Simulation summary

Ag8NbP7N16 [C2] by hybrid DFT (HSE06) → magnetic moment per atom 0.00 μB per atom
K3Y3HfSe8 [R-3m] by r²SCAN + SOC → SOC-corrected r2SCAN band gap 1.75 eV
BaCaMgSe3 [Cmcm] by r²SCAN+rVV10 → Ca NQCC (absolute value) 0.263 MHz, highest Ca NQR frequency 0.051 MHz, Vzz(Mg) -0.84 ×10²¹ V/m², EFG asymmetry parameter η at the Mg site 0.42, Mg NQCC (absolute value) 4.04 MHz, highest Mg NQR frequency 1.18 MHz
C19H11NO3 [P-1] by r²SCAN+rVV10 shifted to the HSE06 gap → static refractive index n(0) 1.95, ε∞ 3.81, n(589 nm) 2.08, optical anisotropy Δn in the long-wavelength limit 0.617, Δn at 589 nm 0.771, Abbe's number 7.5
Ru5Pt [P-62m] by DFT (r2SCAN) → volume-normalised absorption cross-section of a small spherical particle in water over 400–700 nm 5.8 μm²/μm³, volume-normalised absorption cross-section of a small spherical particle in water over 700–1350 nm 2.3 μm²/μm³
Ga5AlN5As [P3], V(N)^{0} (site 3 of 3), cell size N_atoms = 36 by hybrid DFT (HSE06) → calculated maximum gap around the Fermi energy 1.471 eV, calculated energy separation between the highest filled and lowest empty states 0.447 eV, total spin moment ms of the cell 1 Bohr magnetons, largest local spin magnetic moment μ_spin 0.132 Bohr magnetons
CaFe2O4 [Pnma], (001)-oriented surface, O-terminated, with O and Ca beneath by r²SCAN+U → local moment on the iron atoms nearest the surface 3.88 Bohr magnetons
Y8Sc [I4/mmm] by DFT (r2SCAN) → incompressibility 39 GPa
NdAu2In4 [Pnma] by DFT (r2SCAN) → real dielectric function ε1(633 nm) -1.7, imaginary part of the dielectric function at 633 nm 33
Cu2HfTeS2 [C2/m] by DFT (r2SCAN) → E_hull 80 meV atom⁻¹, E_coh 4.58 eV/atom, volumetric mass density 6.16 g/cc, ΔHf (incl. SOC) -0.854 eV/atom
CsPrS2 [R-3m], V(Cs) by r²SCAN+rVV10 with HSE06 band edges (remark: further charges may be stable) → emission bandwidth at room temperature for electron capture by a center of charge 0 0.37 eV
Ta3W3Cr2 [Immm] by hybrid DFT (HSE06) → calculated bandgap energy 0.00 eV
Ta4PtC2 [Cmcm] by DFT (r2SCAN) → ħω_p (intraband, unscreened) 3.40 eV, minimum unscreened plasma energy over polarizations 2.35 eV, energy of the lowest-lying plasmon 21.88 eV, opaque-surface solar absorptance α_sol 41 %, luminous transmittance of a 10 nm thick film 23 %, width of the energy range where the principal components of Re ε differ in sign 0.00 eV
Cd3SnSe4 [I-42m], uniaxial strain ε = -1% along [100] by DFT (r2SCAN) (remark: without LO-TO splitting) → highest Γ-point phonon frequency 174 cm⁻¹
Al4PAsSb2 [I-4], V(As)^{0}, 40-atom simulation cell, with respect to the elemental phases by r²SCAN+D3(BJ) → formation energy E_f 4.15 eV
NbMoRh6 [P4/mmm] by DFT (r2SCAN) → plasma frequency 5.20 eV, root mean square (RMS) electron velocity on the Fermi surface 5.11 ×10⁵ m/s, electrical resistivity times electron MFP 9.88 ×10⁻¹⁶ Ω m², min. plasma freq. 4.90 eV, Drude plasma energy (maximum over directions) 5.35 eV, resistivity scaling figure of merit ρλ for the best axis 9.41 ×10⁻¹⁶ Ω m²
Ta2V3Cu [P6_3/mmc] by DFT (r2SCAN) → C11 301 GPa, C12 164 GPa, C13 137 GPa, C33 378 GPa, C44 73.8 GPa
LaSc2Zr [P4/mmm] by DFT (r2SCAN) → ħω_p (intraband, unscreened) 3.46 eV, minimum unscreened plasma energy over polarizations 1.82 eV, energy of the lowest-lying plasmon 12.61 eV, plasmonic quality factor −ε1/ε2 at 633 nm 0.36, opaque-surface solar absorptance α_sol 35 %, luminous transmittance of a 10 nm thick film 24 %
TcO3 [Pm-3m] by DFT (r2SCAN) → magnetic moment per atom 0.00 μB per atom
Ca4RhAu2 [R-3m] by DFT (r2SCAN) → ε″ (interband, 0.5 eV) 60, ε″ (interband, 0.75 eV) 66, ε″ (interband, 1 eV) 46, ε″ (interband, 1.25 eV) 18, ε″ (interband, 1.5 eV) 13, ε″ (interband, 2 eV) 15
CaNbO3 [R-3c] by DFT (r2SCAN) → minimum niobium–oxygen bond distance d_min 2.03 Å, minimum calcium–oxygen bond distance d_min 2.36 Å
Hf2TiP2 [P4/mbm] by DFT (r2SCAN) → electronic density of states at the Fermi level N(EF) 0.32 per eV per atom
InSnBSe5 [P-1] by r²SCAN+rVV10 → mean atomic volume 23.8 Å3/atom
HgMn(SeCN)4 [I-4] by DFT (r2SCAN) → N 2p PDOS per atom integrated over occupied states 3.7, occupied N 2p band center relative to the valence band maximum -4.24 eV, Se 4p PDOS per atom integrated over occupied states 4.2, occupied Se 4p band center relative to the valence band maximum -2.01 eV
Al2S3 [Pnma] by DFT (r2SCAN) → magnetic moment per atom 0.00 μB per atom
perovskite CaTcO3 by DFT (r2SCAN) → separation of the two highest valence bands in the VBM spin channel 0.00 eV
Hf2TaS4Se2 [P3m1], V(S)^{0} (site 2 of 4), cell size N_atoms = 36 by rVV10 (remark: doubtful: the average over energy may be far from the value at the Fermi level itself, and can even change the other way) → electronic density of states near the Fermi level (within about 0.4 eV) 0.262 states/eV per atom
SrAg3Bi2 [C2/m] by r²SCAN+rVV10 → Vzz(Sr) 0.92 ×10²¹ V/m², EFG asymmetry parameter η at the Sr site 0.47, Sr NQCC (absolute value) 6.78 MHz, highest Sr NQR frequency 1.11 MHz
YPd6Au5 [Cmmm] by DFT (r2SCAN) → ⟨ε2^inter⟩ (800–2500 nm) 33
HoRe2 [P6_3/mmc] by DFT (r2SCAN) → mean atomic volume 18.3 Å3/atom
AuInAg2 [P4mm], on the lattice of AuInSn2 by DFT (LDA) → electronic density of states near the Fermi level (within about 0.2 eV) 0.371 states/eV per atom
PtAl4Si [R-3m] by rMS-RPBEl (remark: doubtful: it includes the strain energy of another functional's geometry) → E_form -0.44 eV/atom